Q: What does hybrid DFT (HSE06) give for orthorhombic HfPS in Immm?
A: The magnetic moment per formula unit is 0.00 μB.

Task: estimate the DFT (r2SCAN) result for tetragonal W2InLaO8 in I-4.
Answer: net moment per formula unit 0.00 μB

Task: estimate the HSE12s result for tetragonal Al2GaMn in I4/mmm (remark: other calculations of this phase find no net moment).
Answer: total spin moment per formula unit 3.95 μB

Q: What does DFT (r2SCAN) give for MnPd2Pb in Fm-3m?
A: The net magnetic moment is 4.47 μB per formula unit.

Q: What does DFT (PBEsol) give for orthorhombic Al2Co3GeO8 in Imm2 (remark: another spin order may be lower)?
A: The magnetic moment is 1.51 μB/formula unit.

Task: estimate the hybrid DFT (HSE06) result for orthorhombic Cu2PtCo3 in Amm2 (remark: another spin order may be lower).
Answer: magnetic moment 6.44 μB/formula unit

Q: What does DFT (r2SCAN) give for orthorhombic Al2NiZr in Cmcm?
A: The net magnetic moment is 0.00 μB per formula unit.

Task: estimate the WC result for L12 Fe3Al in Pm-3m.
Answer: total magnetic moment per formula unit 6.61 μB

Q: What does DFT (r2SCAN) give for La2NbO5 in Cm?
A: The magnetic moment is 0.00 μB/formula unit.

Q: What does vdW-DF3-opt2 give for rhombohedral BiNaTeS in R3m?
A: The total magnetic moment per formula unit is 0.00 μB.

Q: What does HSEsol give for tetragonal Pt4Co in I4/m?
A: The net moment is 4.02 μB/formula unit.

Q: What does hybrid DFT (HSE06) give for tetragonal Bi2PtPdLa2 in P-4m2?
A: The net moment is 0.00 μB/formula unit.

Q: What does DFT (r2SCAN) give for rhombohedral Ru2TaTi in R-3m?
A: The magnetic moment is 0.00 μB/formula unit.

Q: What does DFT (r2SCAN) give for orthorhombic BeGd2Si3 in Fmmm?
A: The total spin moment is 0.00 μB per formula unit.

Q: What does PBEsol+SOC give for KMnBiCl6 in P312 (remark: another spin order may be lower)?
A: The net moment is 5.00 μB per formula unit.

Task: estimate the r2SCAN+U result for monoclinic V4EuCa3O12 in Pm.
Answer: total magnetic moment per formula unit 6.49 μB